{"compound": "ScW/a-Al₂O₃ stack", "method": "r2SCAN meta-GGA", "remark": "a learned potential made the glass; this method failed a lab check: effective work function on HfO₂", "effective work function of the metal on the dielectric [eV]": 3.41}
{"compound": "crystalline TaWN₂/a-HfSiO₄ stack, with 4.5 interfacial O atoms per nm²", "method": "r2SCAN meta-GGA", "remark": "a learned potential made the glass; this method failed its lab check", "effective work function of the metal on the dielectric [eV]": 5.074}
{"compound": "MnRu/a-Al₂O₃ stack", "method": "r2SCAN meta-GGA", "remark": "a learned potential made the glass; this method failed a lab check: effective work function on HfO₂", "effective work function of the metal on the dielectric [eV]": 4.29}
{"compound": "largely disordered LaNi/a-HfO₂ stack", "method": "r2SCAN meta-GGA", "remark": "a learned potential made the glass; this method failed its lab check", "effective work function of the metal on the dielectric [eV]": 3.440}
{"compound": "crystalline Cr₃Hf/a-ZrO₂ stack, with 7 interfacial O atoms per nm²", "method": "r2SCAN meta-GGA", "remark": "a learned potential made the glass; this method failed its lab check", "effective work function of the metal on the dielectric [eV]": 3.543}